We ran DFT-r2SCAN on Fe2Co3Mn (P4mm, #99) and found that its cell volume is 70.64 Å³ and its number of atoms in the cell is 6.
When FeSbO4 (iron antimonate) (Cmm2, #35) is calculated with r2SCAN+U, the cell volume is 400.0 Å³, the number of atoms in the cell is 36 and the volume per atom is 11.11 Å³.
We ran DFT-PBEsol on SrHfF6 (Fm-3m, #225) and found that its cell volume is 683.3 Å³ and its number of formula units Z is 4.
We ran DFT-PBE on Tm2MgPt2 (P4/mbm, #127) and found that its cell volume (10 atoms) is 215.5 Å³.
We ran DFT-PBEsol on ordered Ta1.5Nb1.5Ga (Pmm2, #25) and found that its cell volume (8 atoms) is 134.7 Å³.
When CsYbBr3 (Pm-3m, #221) is calculated with WC, the cell volume is 181.8 Å³ and the number of atoms in the cell is 5.
When Ag4Te2SeS5 (Amm2, #38) is calculated with r2SCAN+rVV10, the cell volume is 589.2 Å³ and the number of atoms in the cell is 24.
When TaSn2S4Se2 (P-3m1, #164) is calculated with PBE+D3(BJ), the cell volume (Z = 1) is 199.3 Å³.
We ran DFT-r2SCAN on SrPdSi2 (Cmcm, #63) and found that its cell volume (Z = 4) is 321.4 Å³.
We ran GFN1-xTB (tight binding) on Sn7Si (P-43m, #215) and found that its cell volume is 259.9 Å³, its number of formula units Z is 1 and its volume per atom is 32.48 Å³.
When PtZn3Se3Te (P4/mmm, #123) is calculated with DFT-r2SCAN, the cell volume (Z = 1) is 156.8 Å³ and the volume per atom is 19.60 Å³.
We ran PET-OMat-S (machine-learned potential) on La2FeScO6 (P4/mmm, #123) and found that its cell volume is 129.0 Å³ and its number of formula units Z is 1.